Within r²SCAN, the H interstitial paired with Ti substituting for Hf (H_i–Ti_Hf) in monoclinic HfO2 (space group P21/c, no. 14) is found to have a (0/1+) charge transition level above the VBM of 2.92 eV, a (2-/0) charge transition level above the VBM of 3.57 eV and a (3-/2-) charge transition level above the VBM of 4.64 eV.

Within HSE06, Sb on Si's site in amorphous SiO2 (mean over sites) (remark: this method failed its lab check; a learned potential made the glass; HSE06 spreads holes too much in silica) is found to have a (0/1+) charge transition level above the VBM of 2.79 eV, a (0/1+) charge transition level below the CBM of 4.70 eV, a (1-/0) charge transition level above the VBM of 3.53 eV, a (1-/0) charge transition level below the CBM of 3.96 eV, a (1-/1+) charge transition level above the VBM of 3.16 eV and a (1-/1+) charge transition level below the CBM of 4.33 eV.

Within r2SCAN+rVV10 with HSE06 band edges, Se substituting for Br (Se_Br) in tetragonal ThNBr (space group P4/nmm, no. 129) (remark: further charges may be stable) is found to have a (1-/0) charge transition level above the VBM of 0.83 eV and a (1-/0) charge transition level below the CBM of 2.80 eV.

Interstitial H in Cu3SbSe3 (space group Pnma) was studied in HSE06, where its (1-/1+) charge transition level above the VBM equals 0.46 eV and its (1-/1+) charge transition level below the CBM equals 0.86 eV.